P2Sr4Te [Fd-3m, cubic], holes by r2SCAN + SOC -> Seebeck coefficient (1e+18 cm⁻³ doping, 300 K) 718 μV K⁻¹, Seebeck coefficient (1e+19 cm⁻³ doping, 300 K) 520 μV K⁻¹, Seebeck coefficient (1e+20 cm⁻³ doping, 300 K) 321 μV K⁻¹, Seebeck coefficient (1e+21 cm⁻³ doping, 300 K) 120 μV K⁻¹
double perovskite InO6SbSr2, holes by r2SCAN + SOC -> Seebeck coefficient (1e+18 cm⁻³ doping, 300 K) 677 μV K⁻¹, Seebeck coefficient (1e+19 cm⁻³ doping, 300 K) 479 μV K⁻¹, Seebeck coefficient (1e+20 cm⁻³ doping, 300 K) 286 μV K⁻¹, Seebeck coefficient (1e+21 cm⁻³ doping, 300 K) 121 μV K⁻¹
KHSeO3 [P-1], electrons by HSE06 + SOC -> Seebeck coefficient (1e+18 cm⁻³ doping, 300 K) -608 μV K⁻¹, Seebeck coefficient (1e+19 cm⁻³ doping, 300 K) -411 μV K⁻¹, Seebeck coefficient (1e+20 cm⁻³ doping, 300 K) -219 μV K⁻¹, Seebeck coefficient (1e+21 cm⁻³ doping, 300 K) -71 μV K⁻¹
InPPt5 [P4/mmm, tetragonal], electrons by r2SCAN + SOC (remark: The undoped crystal's own electrons and holes change the coefficient by 10 μV/K or more up to 10²¹ per cm³ at 300 K, up to 10²¹ at 600 K and up to 10²¹ at 900 K, and the second set's often at heavier doping and lower temperature too. Those values hang on the overlap, and on giving electrons and holes the same relaxation time. r2SCAN can close a real gap. HSE06 gives these bands no gap) -> Seebeck coefficient (1e+18 cm⁻³ doping, 300 K) 0 μV K⁻¹, Seebeck coefficient (1e+19 cm⁻³ doping, 300 K) 0 μV K⁻¹, Seebeck coefficient (1e+20 cm⁻³ doping, 300 K) -1 μV K⁻¹, Seebeck coefficient (1e+21 cm⁻³ doping, 300 K) -5 μV K⁻¹
Zn6VO4(PO4)3 [P1], electrons by HSE06 + SOC (remark: The electrons are so heavy that they may hop rather than move in bands, which the calculation assumes) -> Seebeck coefficient (1e+18 cm⁻³ doping, 300 K) -728 μV K⁻¹, Seebeck coefficient (1e+19 cm⁻³ doping, 300 K) -530 μV K⁻¹, Seebeck coefficient (1e+20 cm⁻³ doping, 300 K) -330 μV K⁻¹, Seebeck coefficient (1e+21 cm⁻³ doping, 300 K) -125 μV K⁻¹
Ge2STe [P2_1/m, monoclinic], electrons by HSE06 + SOC -> Seebeck coefficient (1e+18 cm⁻³ doping, 300 K) -434 μV K⁻¹, Seebeck coefficient (1e+19 cm⁻³ doping, 300 K) -243 μV K⁻¹, Seebeck coefficient (1e+20 cm⁻³ doping, 300 K) -104 μV K⁻¹, Seebeck coefficient (1e+21 cm⁻³ doping, 300 K) -60 μV K⁻¹
O7PVZn2 [Cm, monoclinic], holes by r2SCAN + SOC -> Seebeck coefficient (1e+18 cm⁻³ doping, 300 K) 587 μV K⁻¹, Seebeck coefficient (1e+19 cm⁻³ doping, 300 K) 389 μV K⁻¹, Seebeck coefficient (1e+20 cm⁻³ doping, 300 K) 198 μV K⁻¹, Seebeck coefficient (1e+21 cm⁻³ doping, 300 K) 57 μV K⁻¹
Sr2AlSbO6 [Fm-3m], electrons by r2SCAN + SOC -> Seebeck coefficient (1e+18 cm⁻³ doping, 300 K) -351 μV K⁻¹, Seebeck coefficient (1e+19 cm⁻³ doping, 300 K) -166 μV K⁻¹, Seebeck coefficient (1e+20 cm⁻³ doping, 300 K) -47 μV K⁻¹
Au3S3Sb [R3c, rhombohedral], holes by r2SCAN + SOC -> Seebeck coefficient (1e+18 cm⁻³ doping, 300 K) 466 μV K⁻¹, Seebeck coefficient (1e+19 cm⁻³ doping, 300 K) 272 μV K⁻¹, Seebeck coefficient (1e+20 cm⁻³ doping, 300 K) 114 μV K⁻¹, Seebeck coefficient (1e+21 cm⁻³ doping, 300 K) 61 μV K⁻¹
Ag2BeSe4Sn [I-4, tetragonal], electrons by r2SCAN + SOC (remark: The undoped crystal's own electrons and holes change the coefficient by 10 μV/K or more up to 10¹⁸ per cm³ at 900 K, and the second set's often at heavier doping and lower temperature too. Those values hang on the gap, and on giving electrons and holes the same relaxation time. r2SCAN usually makes a gap too narrow. HSE06 gives these bands a gap of 1.39 eV) -> Seebeck coefficient (1e+18 cm⁻³ doping, 300 K) -237 μV K⁻¹, Seebeck coefficient (1e+19 cm⁻³ doping, 300 K) -86 μV K⁻¹, Seebeck coefficient (1e+20 cm⁻³ doping, 300 K) -34 μV K⁻¹
KNbO3 [Amm2], holes by r2SCAN + SOC -> Seebeck coefficient (1e+18 cm⁻³ doping, 300 K) 716 μV K⁻¹, Seebeck coefficient (1e+19 cm⁻³ doping, 300 K) 518 μV K⁻¹, Seebeck coefficient (1e+20 cm⁻³ doping, 300 K) 321 μV K⁻¹, Seebeck coefficient (1e+21 cm⁻³ doping, 300 K) 134 μV K⁻¹
BaGa2(P2O7)2 [P-1], holes by HSE06 + SOC -> Seebeck coefficient (1e+18 cm⁻³ doping, 300 K) 712 μV K⁻¹, Seebeck coefficient (1e+19 cm⁻³ doping, 300 K) 514 μV K⁻¹, Seebeck coefficient (1e+20 cm⁻³ doping, 300 K) 316 μV K⁻¹, Seebeck coefficient (1e+21 cm⁻³ doping, 300 K) 126 μV K⁻¹
dolomite-type B2BaO6Sn, holes by r2SCAN + SOC (remark: The holes are so heavy that they may hop rather than move in bands, which the calculation assumes) -> Seebeck coefficient (1e+18 cm⁻³ doping, 300 K) 798 μV K⁻¹, Seebeck coefficient (1e+19 cm⁻³ doping, 300 K) 600 μV K⁻¹, Seebeck coefficient (1e+20 cm⁻³ doping, 300 K) 402 μV K⁻¹, Seebeck coefficient (1e+21 cm⁻³ doping, 300 K) 206 μV K⁻¹
hexagonal lanthanum oxysulfide [P-3m1, trigonal], electrons by r2SCAN + SOC -> Seebeck coefficient (1e+18 cm⁻³ doping, 300 K) -577 μV K⁻¹, Seebeck coefficient (1e+19 cm⁻³ doping, 300 K) -381 μV K⁻¹, Seebeck coefficient (1e+20 cm⁻³ doping, 300 K) -203 μV K⁻¹, Seebeck coefficient (1e+21 cm⁻³ doping, 300 K) -96 μV K⁻¹
SrNb6O16 [Amm2], holes by r2SCAN + SOC -> Seebeck coefficient (1e+18 cm⁻³ doping, 300 K) 660 μV K⁻¹, Seebeck coefficient (1e+19 cm⁻³ doping, 300 K) 461 μV K⁻¹, Seebeck coefficient (1e+20 cm⁻³ doping, 300 K) 263 μV K⁻¹, Seebeck coefficient (1e+21 cm⁻³ doping, 300 K) 72 μV K⁻¹
potassium yttrium pentafluoride [Pnma, orthorhombic], holes by HSE06 + SOC (remark: The holes are so heavy that they may hop rather than move in bands, which the calculation assumes) -> Seebeck coefficient (1e+18 cm⁻³ doping, 300 K) 786 μV K⁻¹, Seebeck coefficient (1e+19 cm⁻³ doping, 300 K) 588 μV K⁻¹, Seebeck coefficient (1e+20 cm⁻³ doping, 300 K) 389 μV K⁻¹, Seebeck coefficient (1e+21 cm⁻³ doping, 300 K) 188 μV K⁻¹
NaZnAs [P4/nmm], electrons by r2SCAN + SOC (remark: The undoped crystal's own electrons and holes change the coefficient by 10 μV/K or more up to 10¹⁸ per cm³ at 900 K, and the second set's often at heavier doping and lower temperature too. Those values hang on the gap, and on giving electrons and holes the same relaxation time. r2SCAN usually makes a gap too narrow) -> Seebeck coefficient (1e+18 cm⁻³ doping, 300 K) -413 μV K⁻¹, Seebeck coefficient (1e+19 cm⁻³ doping, 300 K) -224 μV K⁻¹, Seebeck coefficient (1e+20 cm⁻³ doping, 300 K) -72 μV K⁻¹
bismuth diselenide [C2/m, monoclinic], holes by r2SCAN + SOC (remark: The undoped crystal's own electrons and holes change the coefficient by 10 μV/K or more up to 10¹⁸ per cm³ at 600 K and up to 10¹⁹ at 900 K, and the second set's often at heavier doping and lower temperature too. Those values hang on the gap, and on giving electrons and holes the same relaxation time. r2SCAN usually makes a gap too narrow. HSE06 gives these bands a gap of 0.99 eV) -> Seebeck coefficient (1e+18 cm⁻³ doping, 300 K) 490 μV K⁻¹, Seebeck coefficient (1e+19 cm⁻³ doping, 300 K) 302 μV K⁻¹, Seebeck coefficient (1e+20 cm⁻³ doping, 300 K) 175 μV K⁻¹, Seebeck coefficient (1e+21 cm⁻³ doping, 300 K) 89 μV K⁻¹
BiCaO3 [R3, rhombohedral], electrons by r2SCAN + SOC (remark: The electrons are so heavy that they may hop rather than move in bands, which the calculation assumes) -> Seebeck coefficient (1e+18 cm⁻³ doping, 300 K) -782 μV K⁻¹, Seebeck coefficient (1e+19 cm⁻³ doping, 300 K) -583 μV K⁻¹, Seebeck coefficient (1e+20 cm⁻³ doping, 300 K) -385 μV K⁻¹, Seebeck coefficient (1e+21 cm⁻³ doping, 300 K) -189 μV K⁻¹
rock-salt GaN [Fm-3m], holes by HSE06 + SOC -> Seebeck coefficient (1e+18 cm⁻³ doping, 300 K) 714 μV K⁻¹, Seebeck coefficient (1e+19 cm⁻³ doping, 300 K) 516 μV K⁻¹, Seebeck coefficient (1e+20 cm⁻³ doping, 300 K) 320 μV K⁻¹, Seebeck coefficient (1e+21 cm⁻³ doping, 300 K) 142 μV K⁻¹
Cd3HgS4 [Pmn2_1, orthorhombic], holes by r2SCAN + SOC -> Seebeck coefficient (1e+18 cm⁻³ doping, 300 K) 570 μV K⁻¹, Seebeck coefficient (1e+19 cm⁻³ doping, 300 K) 373 μV K⁻¹, Seebeck coefficient (1e+20 cm⁻³ doping, 300 K) 190 μV K⁻¹, Seebeck coefficient (1e+21 cm⁻³ doping, 300 K) 65 μV K⁻¹
β-lithium boron nitride, holes by HSE06 + SOC -> Seebeck coefficient (1e+18 cm⁻³ doping, 300 K) 642 μV K⁻¹, Seebeck coefficient (1e+19 cm⁻³ doping, 300 K) 444 μV K⁻¹, Seebeck coefficient (1e+20 cm⁻³ doping, 300 K) 249 μV K⁻¹, Seebeck coefficient (1e+21 cm⁻³ doping, 300 K) 80 μV K⁻¹
copper(I) phosphate [P-3m1, trigonal], holes by r2SCAN + SOC (remark: The undoped crystal's own electrons and holes change the coefficient by 10 μV/K or more up to 10¹⁹ per cm³ at 600 K and up to 10²⁰ at 900 K, and the second set's often at heavier doping and lower temperature too. Those values, of which some even have their sign reversed, hang on the gap, and on giving electrons and holes the same relaxation time. r2SCAN usually makes a gap too narrow. HSE06 gives these bands a gap of 1.96 eV) -> Seebeck coefficient (1e+18 cm⁻³ doping, 300 K) 789 μV K⁻¹, Seebeck coefficient (1e+19 cm⁻³ doping, 300 K) 591 μV K⁻¹, Seebeck coefficient (1e+20 cm⁻³ doping, 300 K) 393 μV K⁻¹, Seebeck coefficient (1e+21 cm⁻³ doping, 300 K) 201 μV K⁻¹
berlinite (AlPO4) [P3121], electrons by HSE06 + SOC -> Seebeck coefficient (1e+18 cm⁻³ doping, 300 K) -405 μV K⁻¹, Seebeck coefficient (1e+19 cm⁻³ doping, 300 K) -214 μV K⁻¹, Seebeck coefficient (1e+20 cm⁻³ doping, 300 K) -70 μV K⁻¹
Ba4HfO6 [R-3c, rhombohedral], electrons by r2SCAN + SOC -> Seebeck coefficient (1e+18 cm⁻³ doping, 300 K) -647 μV K⁻¹, Seebeck coefficient (1e+19 cm⁻³ doping, 300 K) -450 μV K⁻¹, Seebeck coefficient (1e+20 cm⁻³ doping, 300 K) -256 μV K⁻¹, Seebeck coefficient (1e+21 cm⁻³ doping, 300 K) -90 μV K⁻¹
gallium phosphide, holes by r2SCAN + SOC -> Seebeck coefficient (1e+18 cm⁻³ doping, 300 K) 512 μV K⁻¹, Seebeck coefficient (1e+19 cm⁻³ doping, 300 K) 319 μV K⁻¹, Seebeck coefficient (1e+20 cm⁻³ doping, 300 K) 152 μV K⁻¹, Seebeck coefficient (1e+21 cm⁻³ doping, 300 K) 42 μV K⁻¹
Ba2Cu3P4 [Ibam], electrons by r2SCAN + SOC (remark: The undoped crystal's own electrons and holes change the coefficient by 10 μV/K or more up to 10²¹ per cm³ at 300 K, up to 10²¹ at 600 K and up to 10²¹ at 900 K, and the second set's often at heavier doping and lower temperature too. Those values, of which some even have their sign reversed, hang on the overlap, and on giving electrons and holes the same relaxation time. r2SCAN can close a real gap. HSE06 gives these bands no gap) -> Seebeck coefficient (1e+18 cm⁻³ doping, 300 K) 1 μV K⁻¹, Seebeck coefficient (1e+19 cm⁻³ doping, 300 K) 1 μV K⁻¹, Seebeck coefficient (1e+20 cm⁻³ doping, 300 K) 2 μV K⁻¹, Seebeck coefficient (1e+21 cm⁻³ doping, 300 K) 9 μV K⁻¹
Sr2SiSe2S2 [P21/m], electrons by r2SCAN + SOC -> Seebeck coefficient (1e+18 cm⁻³ doping, 300 K) -511 μV K⁻¹, Seebeck coefficient (1e+19 cm⁻³ doping, 300 K) -314 μV K⁻¹, Seebeck coefficient (1e+20 cm⁻³ doping, 300 K) -132 μV K⁻¹, Seebeck coefficient (1e+21 cm⁻³ doping, 300 K) -52 μV K⁻¹
AlB2-type magnesium diboride, electrons by HSE06 + SOC -> Seebeck coefficient (1e+18 cm⁻³ doping, 300 K) 3 μV K⁻¹, Seebeck coefficient (1e+19 cm⁻³ doping, 300 K) 3 μV K⁻¹, Seebeck coefficient (1e+20 cm⁻³ doping, 300 K) 3 μV K⁻¹, Seebeck coefficient (1e+21 cm⁻³ doping, 300 K) 3 μV K⁻¹
B6Cs2H24LiY [Fm-3, cubic], holes by r2SCAN + SOC -> Seebeck coefficient (1e+18 cm⁻³ doping, 300 K) 682 μV K⁻¹, Seebeck coefficient (1e+19 cm⁻³ doping, 300 K) 484 μV K⁻¹, Seebeck coefficient (1e+20 cm⁻³ doping, 300 K) 289 μV K⁻¹, Seebeck coefficient (1e+21 cm⁻³ doping, 300 K) 117 μV K⁻¹
dysprosium phosphide [Fm-3m, cubic], holes by r2SCAN + SOC (remark: The undoped crystal's own electrons and holes change the coefficient by 10 μV/K or more up to 10²⁰ per cm³ at 300 K, up to 10²¹ at 600 K and up to 10²¹ at 900 K, and the second set's often at heavier doping and lower temperature too. Those values, of which some even have their sign reversed, hang on the overlap, and on giving electrons and holes the same relaxation time. r2SCAN can close a real gap. In the DFT code and without spin-orbit coupling, HSE06 gives these bands no gap) -> Seebeck coefficient (1e+18 cm⁻³ doping, 300 K) -4 μV K⁻¹, Seebeck coefficient (1e+19 cm⁻³ doping, 300 K) -4 μV K⁻¹, Seebeck coefficient (1e+20 cm⁻³ doping, 300 K) -3 μV K⁻¹, Seebeck coefficient (1e+21 cm⁻³ doping, 300 K) 10 μV K⁻¹
Y2SnSe4 [C2/m], holes by HSE06 + SOC -> Seebeck coefficient (1e+18 cm⁻³ doping, 300 K) 416 μV K⁻¹, Seebeck coefficient (1e+19 cm⁻³ doping, 300 K) 225 μV K⁻¹, Seebeck coefficient (1e+20 cm⁻³ doping, 300 K) 78 μV K⁻¹